Simulation summary

CaLa2Ru (space group R-3m, rhombohedral) by DFT-PBEsol => unit cell volume (hexagonal axes) 406.4 Å³, number of formula units Z 3
YMg3Pt (space group P21/m, monoclinic) by DFT (r2SCAN) => unit cell volume 221.9 Å³, number of formula units Z 2
MgAg2SnSe4 (space group I-42m, tetragonal) by DFT (r2SCAN) => unit cell volume (Z = 2) 438.7 Å³
Ge3WN6 (space group R-3m) by DFT (r2SCAN) => unit cell volume (hexagonal axes) 353.1 Å³, number of atoms in the cell 30, volume per atom 11.77 Å³
BiGaSe2Te (space group Cm) by optB88-vdW => unit cell volume (20 atoms) 626.9 Å³, volume per atom 31.34 Å³
SnGe (space group P-3m1) by DFT-PBEsol => unit cell volume 114.7 Å³, number of formula units Z 2
SrPdAl3 (space group I4mm) by AM05 => unit cell volume 205.2 Å³, number of formula units Z 2, volume per atom 20.52 Å³
TiReO4 (space group I41md, tetragonal) by DFT (r2SCAN) => unit cell volume 255.6 Å³, number of atoms in the cell 24
Ca2Au3 (space group P-3m1, trigonal) by PET-MAD-S 1.6 (machine-learned potential) => unit cell volume 127.0 Å³, number of formula units Z 1
CrRh2Ni9 (space group P4/mmm, tetragonal) by DFT-PBEsol => unit cell volume (12 atoms) 132.2 Å³, volume per atom 11.01 Å³
SrCr2C2 (space group I4/mmm, tetragonal) by HISS (remark: doubtful) => unit cell volume 151.7 Å³, number of formula units Z 2
Ti9S10 (space group Cm, monoclinic) by DFT (r2SCAN) => unit cell volume (38 atoms) 596.2 Å³
Cu2AgC3N3S3 (space group Cm, monoclinic) by DFT (r2SCAN) => unit cell volume (Z = 2) 446.8 Å³
bcc indium by DFT (LDA) => unit cell volume (2 atoms) 49.72 Å³, volume per atom 24.86 Å³
CrNi7 (space group P4/mmm, tetragonal) by DFT-PBEsol => unit cell volume (Z = 1) 83.11 Å³
Ti2Te3 (space group P-31c, trigonal) by DFT-PBEsol => unit cell volume 476.9 Å³, number of formula units Z 4